Simulation summary

When CoPt3Rh2 (No. 11) is calculated with r²SCAN, the hull distance is 24 meV/atom, the cohesive energy per atom is 5.51 eV/atom, the total DOS at the Fermi energy is 0.93 per eV per atom, the bare Sommerfeld coefficient is 13.08 mJ/(mol K²), the density ρ is 16.48 g/cm^3 and the formation energy with SOC is -0.062 eV/atom.